Computed values

Q: What does r²SCAN+rVV10 give for CsErZnSe3 [Cmcm]?
A: The ω_max is 247 cm⁻¹, the zone-center wavenumber νLO of the highest longitudinal mode is 247 cm⁻¹, the average phonon wavenumber is 121 cm⁻¹, the Debye temperature from the mean phonon frequency is 233 K, the max. phononic bandgap width is 14 cm⁻¹ and the vibrational zero-point energy is 22.5 meV atom⁻¹.

Q: What does sX-LDA give for Sn4S7Se [R3m] (at a pressure of 4.5 GPa)?
A: The theoretical band gap is 1.2 eV.

Task: estimate the r2SCAN result for Ga8Ag3Ho3 [Immm].
Answer: unscreened free-electron (Drude) plasma energy 3.06 eV, smallest principal value of unscreened ħω_p 2.39 eV, position of the lowest plasmon resonance 13.82 eV, solar energy absorption of an opaque layer 40 %, fraction of daylight transmitted by a 10-nm-thick film 14 % and width of the photon-energy range with hyperbolic dispersion 0.00 eV

Q: What does PBEsol give for Y2Co2CSn2 [C2/m]?
A: The average volume per atom is 18 Å3/atom.

Q: What does HSE06 give for Ru2CaP2 [I4/mmm] (lattice fixed to that of CaCo2P2) (remark: without LO-TO splitting)?
A: The highest phonon wavenumber at q = 0 (without LO–TO splitting) is 492 cm⁻¹.

Q: What does r2SCAN give for a randomly substituted solid solution of Ta2.5W2.5Si3 [I4/mcm]?
A: The mixing enthalpy is -15.3 meV atom⁻¹, the solid-solution interaction parameter W is -0.098 eV per shared site, the theoretical density is 13.79 g/cm³ and the relative volume of mixing ΔV_mix/V_Vegard is -0.2 %.

Q: What does r²SCAN+U give for VSe2O6 [P21/c]?
A: The average V vibrational frequency ωav is 311 cm⁻¹, the average Se vibrational frequency ωav is 242 cm⁻¹ and the average O vibrational frequency ωav is 444 cm⁻¹.

Q: What does r2SCAN give for IrAc [Cmcm]?
A: The total magnetic moment per atom is 0.0 μB per atom.